PET-OMAD-S (machine-learned potential) gives tetragonal AlReGe in P4/nmm a softest optical mode frequency at q = 0 (negative if unstable) of 116.7 cm⁻¹, an average lattice thermal conductivity at 300 K of 15.19 W/m-K, a lattice thermal conductivity κ⊥ (normal to c) at 300 K of 16.89 W/m-K, a lattice thermal conductivity κL along c at 300 K of 11.81 W/m-K and an orientation-averaged phonon thermal conductivity at 300 K for isotopically pure material of 15.71 W/m-K.
Stillinger-Weber (force field) predicts that orthorhombic CdHg4Se2Te3 in Imm2 (under biaxial strain of +1% in the (010) plane) has a softest optical mode frequency at q = 0 (negative if unstable) of 32.11 cm⁻¹.
r2SCAN meta-GGA predicts that tetragonal AgPdHf2 in P4/mmm has a softest optical mode frequency at q = 0 (negative if unstable) of 66.55 cm⁻¹.
GGA-PBEsol gives orthorhombic GaZn2Rh6Hf3 in Immm (at p = 10 GPa) a softest optical mode frequency at q = 0 (negative if unstable) of 87.42 cm⁻¹.
GGA-PBEsol predicts that hexagonal Pd2Ge in P-62m has a softest optical mode frequency at q = 0 (negative if unstable) of 61.52 cm⁻¹.
GGA-PBEsol gives CaGe in Cmcm (+3% biaxial strain in the (001) plane, other dimensions held) a softest optical mode frequency at q = 0 (negative if unstable) of 79.67 cm⁻¹.
r2SCAN meta-GGA predicts that tetragonal GaCo2Y3 in P4/mmm (-2.25% biaxial strain parallel to (001), zero out-of-plane strain) has a softest optical mode frequency at q = 0 (negative if unstable) of 81.30 cm⁻¹.
PET-OMat-S (machine-learned potential) gives rhombohedral AgZn2B in R3m a softest optical mode frequency at q = 0 (negative if unstable) of 67.50 cm⁻¹.